{"compound": "Mg2GeS4", "space_group": "Pnma, no. 62", "system": "at 600 kelvin", "method": "r2SCAN", "lattice thermal conductivity along the a axis within a single 100 nm grain [W/(m·K)]": 1.3, "intragrain lattice thermal conductivity along b for a grain size of 100 nm [W/(m·K)]": 1.8, "c-axis lattice thermal conductivity of a single 100 nm grain [W/(m·K)]": 2.2}
{"compound": "NdMnSbO", "space_group": "P4/nmm, no. 129", "system": "at 600 kelvin", "method": "r2SCAN", "lattice thermal conductivity along the a axis within a single 100 nm grain [W/(m·K)]": 2.9, "intragrain lattice thermal conductivity along b for a grain size of 100 nm [W/(m·K)]": 2.9, "c-axis lattice thermal conductivity of a single 100 nm grain [W/(m·K)]": 0.99}
{"compound": "gallium niobate", "space_group": "C2/m, no. 12", "system": "at 300 kelvin", "method": "r2SCAN", "lattice thermal conductivity along the a axis within a single 100 nm grain [W/(m·K)]": 4.3, "intragrain lattice thermal conductivity along b for a grain size of 100 nm [W/(m·K)]": 7.2, "c-axis lattice thermal conductivity of a single 100 nm grain [W/(m·K)]": 4.7}
{"compound": "cesium triborate", "space_group": "P2_12_12_1, no. 19", "system": "at 300 kelvin", "method": "r2SCAN", "lattice thermal conductivity along the a axis within a single 100 nm grain [W/(m·K)]": 0.90, "c-axis lattice thermal conductivity of a single 100 nm grain [W/(m·K)]": 1.1}
{"compound": "Sr3MoO6", "space_group": "R-3", "system": "at 300 K", "method": "r2SCAN", "lattice thermal conductivity along the a axis within a single 100 nm grain [W/(m·K)]": 3.3, "intragrain lattice thermal conductivity along b for a grain size of 100 nm [W/(m·K)]": 3.3, "c-axis lattice thermal conductivity of a single 100 nm grain [W/(m·K)]": 2.7}
{"compound": "Cd2Sn2Sb3P", "space_group": "C2, no. 5", "system": "at 600 kelvin", "method": "r2SCAN+rVV10", "lattice thermal conductivity along the a axis within a single 100 nm grain [W/(m·K)]": 1.1, "intragrain lattice thermal conductivity along b for a grain size of 100 nm [W/(m·K)]": 1.2, "c-axis lattice thermal conductivity of a single 100 nm grain [W/(m·K)]": 1.1}
{"compound": "PZO", "space_group": "P2_1/c, no. 14", "system": "at 600 kelvin", "method": "r2SCAN", "lattice thermal conductivity along the a axis within a single 100 nm grain [W/(m·K)]": 1.4, "intragrain lattice thermal conductivity along b for a grain size of 100 nm [W/(m·K)]": 1.7, "c-axis lattice thermal conductivity of a single 100 nm grain [W/(m·K)]": 1.6}
{"compound": "aluminum monoselenide", "space_group": "C2/m, no. 12", "system": "at 600 kelvin", "method": "r2SCAN+rVV10", "lattice thermal conductivity along the a axis within a single 100 nm grain [W/(m·K)]": 0.75, "intragrain lattice thermal conductivity along b for a grain size of 100 nm [W/(m·K)]": 5.5, "c-axis lattice thermal conductivity of a single 100 nm grain [W/(m·K)]": 1.0}
{"compound": "Ca2LaAgF8", "space_group": "I4/mmm, no. 139", "system": "at 300 kelvin", "method": "r2SCAN", "lattice thermal conductivity along the a axis within a single 100 nm grain [W/(m·K)]": 2.3, "intragrain lattice thermal conductivity along b for a grain size of 100 nm [W/(m·K)]": 2.3, "c-axis lattice thermal conductivity of a single 100 nm grain [W/(m·K)]": 2.1}
{"compound": "Rb4La3CeSe8", "space_group": "R-3m, no. 166", "system": "at 600 kelvin", "method": "r2SCAN+rVV10", "lattice thermal conductivity along the a axis within a single 100 nm grain [W/(m·K)]": 1.5, "intragrain lattice thermal conductivity along b for a grain size of 100 nm [W/(m·K)]": 1.5, "c-axis lattice thermal conductivity of a single 100 nm grain [W/(m·K)]": 0.77}
{"compound": "CaZrRuO6", "space_group": "P-31c, no. 163", "system": "at 300 kelvin", "method": "r2SCAN", "lattice thermal conductivity along the a axis within a single 100 nm grain [W/(m·K)]": 2.2, "intragrain lattice thermal conductivity along b for a grain size of 100 nm [W/(m·K)]": 2.2, "c-axis lattice thermal conductivity of a single 100 nm grain [W/(m·K)]": 1.6}
{"compound": "MnSO4", "space_group": "Cmcm", "system": "at 600 K", "method": "r2SCAN+U", "lattice thermal conductivity along the a axis within a single 100 nm grain [W/(m·K)]": 2.4, "intragrain lattice thermal conductivity along b for a grain size of 100 nm [W/(m·K)]": 1.5, "c-axis lattice thermal conductivity of a single 100 nm grain [W/(m·K)]": 1.8}
{"compound": "CoB2O4", "space_group": "C2/c", "system": "at 300 K", "method": "r2SCAN+U", "lattice thermal conductivity along the a axis within a single 100 nm grain [W/(m·K)]": 7.2, "intragrain lattice thermal conductivity along b for a grain size of 100 nm [W/(m·K)]": 9.0, "c-axis lattice thermal conductivity of a single 100 nm grain [W/(m·K)]": 13}
{"compound": "Mn3PSe8", "space_group": "R-3m, no. 166", "system": "at 600 kelvin", "method": "r2SCAN+rVV10", "lattice thermal conductivity along the a axis within a single 100 nm grain [W/(m·K)]": 7.0, "intragrain lattice thermal conductivity along b for a grain size of 100 nm [W/(m·K)]": 7.0, "c-axis lattice thermal conductivity of a single 100 nm grain [W/(m·K)]": 0.61}
{"compound": "SrSnSiO5", "space_group": "C2/c, no. 15", "system": "at 300 kelvin", "method": "r2SCAN", "lattice thermal conductivity along the a axis within a single 100 nm grain [W/(m·K)]": 2.4, "intragrain lattice thermal conductivity along b for a grain size of 100 nm [W/(m·K)]": 2.3, "c-axis lattice thermal conductivity of a single 100 nm grain [W/(m·K)]": 2.0}
{"compound": "Sr3AlN3", "space_group": "P6_3/m, no. 176", "system": "at 600 kelvin", "method": "r2SCAN", "lattice thermal conductivity along the a axis within a single 100 nm grain [W/(m·K)]": 1.6, "intragrain lattice thermal conductivity along b for a grain size of 100 nm [W/(m·K)]": 1.6, "c-axis lattice thermal conductivity of a single 100 nm grain [W/(m·K)]": 2.4}
{"compound": "SbOF3", "space_group": "P2_12_12_1, no. 19", "system": "at 300 kelvin", "method": "r2SCAN", "lattice thermal conductivity along the a axis within a single 100 nm grain [W/(m·K)]": 1.4, "intragrain lattice thermal conductivity along b for a grain size of 100 nm [W/(m·K)]": 1.4, "c-axis lattice thermal conductivity of a single 100 nm grain [W/(m·K)]": 1.6}
{"compound": "Rb4Mg3H10", "space_group": "Cmce, no. 64", "system": "at 300 kelvin", "method": "r2SCAN", "lattice thermal conductivity along the a axis within a single 100 nm grain [W/(m·K)]": 1.8, "intragrain lattice thermal conductivity along b for a grain size of 100 nm [W/(m·K)]": 1.0, "c-axis lattice thermal conductivity of a single 100 nm grain [W/(m·K)]": 1.1}
{"compound": "Nd2CoPtO6", "space_group": "P21/c", "system": "at 600 K", "method": "r2SCAN+U", "lattice thermal conductivity along the a axis within a single 100 nm grain [W/(m·K)]": 2.2, "intragrain lattice thermal conductivity along b for a grain size of 100 nm [W/(m·K)]": 2.2, "c-axis lattice thermal conductivity of a single 100 nm grain [W/(m·K)]": 2.5}
{"compound": "GdCrTeO6", "space_group": "P-31c, no. 163", "system": "at 300 kelvin", "method": "r2SCAN+U", "lattice thermal conductivity along the a axis within a single 100 nm grain [W/(m·K)]": 7.3, "intragrain lattice thermal conductivity along b for a grain size of 100 nm [W/(m·K)]": 7.3, "c-axis lattice thermal conductivity of a single 100 nm grain [W/(m·K)]": 5.6}
{"compound": "BiAlS3", "space_group": "P2_1/c, no. 14", "system": "at 300 kelvin", "method": "r2SCAN+rVV10", "lattice thermal conductivity along the a axis within a single 100 nm grain [W/(m·K)]": 1.2, "intragrain lattice thermal conductivity along b for a grain size of 100 nm [W/(m·K)]": 1.7, "c-axis lattice thermal conductivity of a single 100 nm grain [W/(m·K)]": 0.85}
{"compound": "K3ZrIr2O9", "space_group": "P6_3/mmc, no. 194", "system": "at 600 kelvin", "method": "r2SCAN", "lattice thermal conductivity along the a axis within a single 100 nm grain [W/(m·K)]": 1.6, "intragrain lattice thermal conductivity along b for a grain size of 100 nm [W/(m·K)]": 1.6, "c-axis lattice thermal conductivity of a single 100 nm grain [W/(m·K)]": 2.0}
{"compound": "La2ScVS6", "space_group": "P21/c", "system": "at 600 K", "method": "r2SCAN", "lattice thermal conductivity along the a axis within a single 100 nm grain [W/(m·K)]": 0.99, "intragrain lattice thermal conductivity along b for a grain size of 100 nm [W/(m·K)]": 1.2, "c-axis lattice thermal conductivity of a single 100 nm grain [W/(m·K)]": 1.4}
{"compound": "Ta2PdSe2S4", "space_group": "C2/m, no. 12", "system": "at 600 kelvin", "method": "r2SCAN+rVV10", "lattice thermal conductivity along the a axis within a single 100 nm grain [W/(m·K)]": 0.65, "intragrain lattice thermal conductivity along b for a grain size of 100 nm [W/(m·K)]": 9.6, "c-axis lattice thermal conductivity of a single 100 nm grain [W/(m·K)]": 2.9}